Calculated properties

r2SCAN predicts that monoclinic InSn4Bi (C2/m, monoclinic) has a calculated density of 7.67 g/cm3.

r2SCAN gives rhombohedral TiTa2N3 (R-3m, rhombohedral) a calculated density of 12.22 g/cm3, a signed distance to the hull of all other phases (positive above) of 79 meV atom⁻¹, an atomisation energy per atom of 7.30 eV per atom and a density of states at the Fermi energy of 0.40 per eV per atom.

r2SCAN gives monoclinic Li6Ni2CuN3 (C2/m, monoclinic) a calculated density of 3.45 g/cm3, a signed distance to the hull of all other phases (positive above) of 11 meV atom⁻¹, an atomisation energy per atom of 3.47 eV per atom and a density of states at the Fermi energy of 0.03 per eV per atom.

r²SCAN+rVV10 gives orthorhombic La2BiS5 (Pbam, orthorhombic) a calculated density of 5.76 g/cm3, an atomisation energy per atom of 5.01 eV per atom and a density of states at the Fermi energy of 0.403 per eV per atom.

r²SCAN+rVV10 predicts that CrF4 (P21/c) has a calculated density of 3.700 g/cm3, a mean nearest-neighbour (NN) spacing of 1.787 Å, a lattice constant a of 5.164 Å, a b of 4.770 Å, a lattice constant c of 5.226 Å and an angle β between the conventional lattice vectors a and c of 116.8 deg. As measured, CrF4 (amorphous) has a density of 2.89 g/cm³.

r2SCAN gives tetragonal Ta2B (I4/m, tetragonal) a calculated density of 15.20 g/cm3, a signed distance to the hull of all other phases (positive above) of 24 meV atom⁻¹, an atomisation energy per atom of 7.96 eV per atom and a density of states at the Fermi energy of 0.45 per eV per atom. Experiment gives Ta2B (tetragonal, I4/mcm) a density of 15.21 g/cm³ (theoretical density).

r²SCAN+rVV10 predicts that a-La22.6Zr14.5O62.9 (remark: a learned potential made the glass) has a mass density (ρ) of 6.05 g/cm3.

r2SCAN predicts that Ti6Mn9Ga2Si (P-3m1) has a calculated density of 6.14 g/cm3, an atomisation energy per atom of 4.01 eV per atom and a density of states at the Fermi energy of 0.79 per eV per atom.

r2SCAN predicts that orthorhombic Rb2NiAuO4 (Amm2, orthorhombic) has a calculated density of 4.93 g/cm3, a signed distance to the hull of all other phases (positive above) of 19 meV atom⁻¹ and an atomisation energy per atom of 3.71 eV per atom.

r2SCAN gives monoclinic CuAl3O6 (P2/m, monoclinic) a calculated density of 3.37 g/cm3, a signed distance to the hull of all other phases (positive above) of 90 meV atom⁻¹ and an atomisation energy per atom of 5.72 eV per atom.

r2SCAN gives monoclinic KAgO2 (P2/m, monoclinic) a calculated density of 4.742 g/cm3, a mean nearest-neighbour (NN) spacing of 2.212 Å and a mean K–neighbor distance (10 nearest neighbors) of 2.854 Å.

r2SCAN predicts that Li2Be2PBi (P4mm) has a calculated density of 4.684 g/cm3, a mean nearest-neighbour (NN) spacing of 2.460 Å, a lattice constant a of 3.869 Å, a lattice constant c of 6.439 Å and an average of the 4 shortest interatomic distances from the Bi site of 2.548 Å.

r²SCAN+rVV10 gives amorphous Zn76Ga9Sn8Al7 oxide (remark: a learned potential made the glass) a mass density (ρ) of 5.512 g/cm3, an elastic modulus of 100.071 GPa, a ⟨CN_cation⟩ of 4.381, a mean bond distance of 1.971 Å and a formation energy relative to the pure elements of -1.743 eV per atom.

r²SCAN+rVV10 predicts that Ge4SiS6 (Cc) has a calculated density of 3.26 g/cm3, a signed distance to the hull of all other phases (positive above) of 123 meV atom⁻¹ and an atomisation energy per atom of 3.89 eV per atom.

r2SCAN gives zirconium-iron metallic glass (65 at.% Zr and 35 at.% Fe) (remark: a learned potential made the glass) a mass density (ρ) of 6.883 g/cm3, a CN_avg of 12.39, a mean bond distance of 3.006 Å and a formation energy relative to the pure elements of 0.096 eV per atom.

r2SCAN predicts that hexagonal MnZn15 (P-6m2, hexagonal) has a calculated density of 7.65 g/cm3.